Calculated properties

With r²SCANh, we obtain for Pb8Zr7SnO24 (Pm-3m) a volume of the conventional unit cell (40 atoms) of 567.2 Å³. Calculations on N6Ta3Ti (Cmm2) with r2SCAN yield a volume of the conventional unit cell of 201.2 Å³, a number of atoms in the cell of 20 and a volume per atom of 10.06 Å³. Calculations on NaRbS4Sb2 (P2/c) with r²SCAN+rVV10 yield a volume of the conventional unit cell of 438.6 Å³ and a number of atoms in the cell of 16. With WC, we obtain for BiBrClO4SbSr2 (Pm) a volume of the conventional unit cell of 218.3 Å³, a number of formula units Z of 1 and a volume per atom of 21.83 Å³.